Ba3Ta2S8 in P2/m was studied in r2SCAN+SOC (remark: The undoped crystal's own electrons and holes change the coefficient by 10 μV/K or more up to 10¹⁸ per cm³ at 900 K, and the second set's often at heavier doping and lower temperature too. Those values hang on the gap, and on giving electrons and holes the same relaxation time. r2SCAN usually makes a gap too narrow. HSE06 gives these bands a gap of 1.36 eV), where its undoped electrical conductivity over relaxation time at 600 K equals 0.00047 ×10¹⁸ per Ω m s and its undoped electrical conductivity over relaxation time at 900 K equals 0.016 ×10¹⁸ per Ω m s.